TiLaP2 (R-3m, #166) by DFT (PBEsol) => E_form -1.30 eV/atom